Simulation summary

Compound  Space group  Method  Result
LiYS₂  I4₁/amd  MS0  conventional cell volume 329.7 Å³; number of atoms in the cell 16
BeCdZn₄S₂TeSe₃  P1  DFT-PBEsol  conventional cell volume (12 atoms) 263.1 Å³
FePd (iron palladium)  P2/m  DFT (r2SCAN)  conventional cell volume (18 atoms) 247.5 Å³
Ba₃HgSn₂  Pmn2₁  r2SCAN+rVV10  conventional cell volume (12 atoms) 461.9 Å³
Ag₁₅MgCd₈AlGe₇Se₃₂  P1  HSEsol  conventional cell volume 1645 Å³; number of atoms in the cell 64
CoIn4  Pm-3m  SOGGA  conventional cell volume (5 atoms) 117.2 Å³; volume per atom 23.44 Å³
Y₂Br₂F  C2/m  r2SCAN+rVV10  conventional cell volume 520.4 Å³; number of atoms in the cell 20
rutile TaO2  P42/mnm  DFT (r2SCAN)  conventional cell volume (Z = 2) 70.26 Å³